{"formula": "CaPtZn", "sg": "Cmcm", "xc": "r²SCAN", "resistivity times mean free path along worst axis [×10⁻¹⁶ Ω m²]": 28.3}
{"formula": "Cr6CN3", "sg": "P1", "xc": "r²SCAN", "resistivity times mean free path along worst axis [×10⁻¹⁶ Ω m²]": 129}
{"formula": "Ba2GaSn4", "sg": "P21/m", "xc": "r²SCAN", "resistivity times mean free path along worst axis [×10⁻¹⁶ Ω m²]": 115}
{"formula": "La2In3Ge3", "sg": "Pmmm", "xc": "r²SCAN", "resistivity times mean free path along worst axis [×10⁻¹⁶ Ω m²]": 12.6}
{"formula": "Zr2TiNi4As4", "sg": "Pm", "xc": "r²SCAN", "resistivity times mean free path along worst axis [×10⁻¹⁶ Ω m²]": 105}
{"formula": "Ni4Pt7", "sg": "P-1", "xc": "r²SCAN", "resistivity times mean free path along worst axis [×10⁻¹⁶ Ω m²]": 13.2, "spin polarisation of current [%]": 31}
{"formula": "Fe4Al3B2", "sg": "P4/mmm", "xc": "r²SCAN", "resistivity times mean free path along worst axis [×10⁻¹⁶ Ω m²]": 43.4}
{"formula": "Au2ZnGa", "sg": "P4/mmm", "xc": "r²SCAN", "resistivity times mean free path along worst axis [×10⁻¹⁶ Ω m²]": 11.1}
{"formula": "Ni3Fe(PO4)4", "sg": "Pm", "xc": "r2SCAN+U", "resistivity times mean free path along worst axis [×10⁻¹⁶ Ω m²]": 508, "spin polarisation of current [%]": 100}
{"formula": "Ti3FeAs2", "sg": "P-4m2", "xc": "r²SCAN", "resistivity times mean free path along worst axis [×10⁻¹⁶ Ω m²]": 27.9}
{"formula": "HfPd2Au4", "sg": "C2/m", "xc": "r²SCAN", "resistivity times mean free path along worst axis [×10⁻¹⁶ Ω m²]": 47.0}
{"formula": "NiCu2Ga8", "sg": "C2/m", "xc": "r²SCAN", "resistivity times mean free path along worst axis [×10⁻¹⁶ Ω m²]": 12.1}
{"formula": "YPd3Au3", "sg": "R-3", "xc": "r²SCAN", "resistivity times mean free path along worst axis [×10⁻¹⁶ Ω m²]": 20.1}
{"formula": "La3Ir7Zn2", "sg": "R-3m", "xc": "r²SCAN", "resistivity times mean free path along worst axis [×10⁻¹⁶ Ω m²]": 43.5}
{"formula": "YRuAl", "sg": "Pnma", "xc": "r²SCAN", "resistivity times mean free path along worst axis [×10⁻¹⁶ Ω m²]": 36.3}
{"formula": "La3AgN3", "sg": "P4/mmm", "xc": "r²SCAN", "resistivity times mean free path along worst axis [×10⁻¹⁶ Ω m²]": 44.8}